r2SCAN run on scandium gold germanide ScAuGe [#216] finished: max. phonon frequency = 271 cm^-1, ω_LO,max at Γ = 234 cm^-1, mean vibrational frequency = 161 cm^-1, Debye temperature from the mean phonon frequency = 309 K, widest gap in the phonon density of states = 46 cm^-1, energy of zero-point lattice vibrations = 29.9 meV/atom
a model fitted to full electron-phonon transport (PBEsol, on bands fitted to HSE06's) run on scandium titanium oxide Sc2TiO5 [#63], carriers: holes finished: optimal orientation-averaged p-type S²σ from a model fitted to full e-ph matrix elements = 7.4 μW/(cm K²)
r2SCAN+rVV10 run on scandium telluride Sc2Te3 [#70] finished: average vibrational frequency of the scandium atoms = 181 cm^-1, average vibrational frequency of the tellurium atoms = 102 cm^-1
PET-OMat-S (machine-learned potential) run on Zr4AlIn [Cm] finished: G_H = 49.92 GPa, VRH-averaged elastic modulus E = 128.1 GPa, highest Gamma-point phonon wavenumber of the calculated cell = 285.7 cm^-1, ΔE vs. P-6m2 order = -6.635 meV/atom, ν (Hill average) = 0.283, v_L (polycrystal) = 5.040 km s⁻¹
PBEsol run on ordered Sn0.5Ge2.5Pb [#160] (remark: without LO-TO splitting) finished: ω_max(Γ) = 283 cm^-1
r2SCAN run on lithium tin selenide Li2SnSe3 [#9] finished: energy above the lowest-energy combination of other phases = -14 meV/atom, cohesive energy = 3.29 eV/atom
r2SCAN+U run on Be2FeF6 [C2/c] finished: average Bader volume of Be = 1.3 Å³, average Bader volume of Fe = 9.8 Å³, average Bader volume of F = 14.7 Å³
HSE06 run on Au3GeP7 [#11] finished: calculated energy gap = 0.00 eV
r2SCAN run on KLa(SO4)2·H2O [#154] finished: band-gap shift per unit pressure = 114 meV/GPa, calculated volume deformation potential of the band gap a_V = -5.30 eV, calculated volume deformation potential of the minimum direct band gap = -5.25 eV, modulus of hydrostatic compression = 46.6 GPa
PBEsol run on ordered Ga0.6In0.4Bi [#119] finished: frequency of the lowest Γ-point optical mode (negative values denote imaginary frequencies) = 23.26 cm^-1
r2SCAN+rVV10 run on ordered ZnBr1.5Cl0.5 [#25] finished: principal EFG component V_zz at the Cl site = 12.3 ×10²¹ V/m², EFG asymmetry parameter η at the Cl site = 0.98, magnitude of the Cl quadrupole coupling constant = 24.2 MHz, highest nuclear quadrupole resonance frequency of chlorine = 13.9 MHz
r2SCAN run on cobalt arsenide Co2As [#189] finished: average Bader volume of Co = 10.7 Å³, average Bader volume of As = 14.9 Å³
r2SCAN run on Lu4HfO8 [Cmcm] finished: volume = 15.3 Å³/atom
r2SCAN run on barium neodymium manganese sulfide BaNd2MnS5 [#140] finished: F_vib(50 K) = 31 meV/atom, F_vib(100 K) = 26 meV/atom, F_vib(200 K) = 5 meV/atom, F_vib(298 K) = -26 meV/atom, F_vib(600 K) = -165 meV/atom, F_vib(1000 K) = -408 meV/atom
r2SCAN run on intermetallic ZrCu2Zn [#225] finished: DOS at E_F = 0.31 per eV per atom
LAK run on hafnium tantalum carbide Hf3TaC4 [#47] finished: density of states N(E) averaged over approximately E_F ± 0.2 eV = 0.164 states/eV per atom
r2SCAN+rVV10 run on rubidium calcium cerium sulfide Rb3CaCe2S6 [#12] finished: mean net atomic charge of Rb from Bader analysis = 0.80 e, mean net atomic charge of Ca from Bader analysis = 1.53 e, mean net atomic charge of Ce from Bader analysis = 1.96 e, mean net atomic charge of S from Bader analysis = -1.31 e
PBEsol+DMFT at 600 K with a fixed double counting, paramagnetic run on Sc3Co2 [C2/m] finished: energy gap from paramagnetic DMFT = 0.0 eV, DMFT mass renormalization = 1.20, DMFT electronic specific heat coefficient per formula unit = 11.7 mJ/(mol K²), maximum instantaneous local moment along a single axis (DMFT) = 1.40 μ_B, largest long-lived local moment of the paramagnet along a single axis from dynamical mean-field theory = 0.20 μ_B
r2SCAN run on gahnite (ZnAl2O4) finished: ρ = 4.62 g/cm³, energy above the lowest-energy combination of other phases = -66 meV/atom, cohesive energy = 5.75 eV/atom [experiment: density 4.58 g/cm³ (spinel)]
r2SCAN+rVV10 run on cubic InP(100)/hexagonal MoTe2(0001) stack finished: work of separation W_sep = 0.33 J m⁻², shortest film–substrate distance = 3.16 Å, interfacial dipole energy = 0.36 eV
r2SCAN+rVV10 run on thallium neodymium promethium selenide Tl3Nd2PmSe6 [#12] finished: energy separation between the two highest valence bands = 1.03 eV
PBEsol run on strontium calcium tin sulfide Sr3Ca3SnS8 [#166], uniaxial [11-20] strain of -3% finished: calculated energy gap = 0.95 eV
r2SCAN run on LaNiB4 [I4/mmm] finished: La 5d projected DOS at the Fermi level (states/eV per La atom) = 0.54, La 4f projected DOS at the Fermi level (states/eV per La atom) = 0.086, Ni 3d projected DOS at the Fermi level (states/eV per Ni atom) = 0.83, B 2p projected DOS at the Fermi level (states/eV per B atom) = 0.19
r2SCAN+rVV10 run on a-(SiO₂)₀.₉₄₂(La₂O₃)₀.₀₅₈ (remark: a learned potential made the glass) finished: high-frequency dielectric constant = 2.37, total static dielectric constant = 5.58